Computed values

Compound, Symmetry, Case, Method, Result
TaNbC2, P63/mmc, (10-11) surface, r²SCAN, E_surf 2.53 J/m^2
AgBa2O3, "Cmcm, no. 63", -, r²SCAN, ΔE_f -2.05 eV atom⁻¹